Within DFT-HSE06, NaCmCl$_4$ (P-1) is found to have a calculated smallest direct band-gap energy E$_g$,dir of 5.90 eV and a calculated E$_g$^SOC of 5.44 eV. Na2CdSTe (P3m1) (+1.12% shear strain between [1-100] and [0001]) was studied in DFT-HSE06, where its avg. NN distance r$_{NN}$ equals 2.738 Å, its shortest bond length from S to its first coordination sphere equals 2.540 Å and its longest S bond length in the first coordination shell equals 3.034 Å.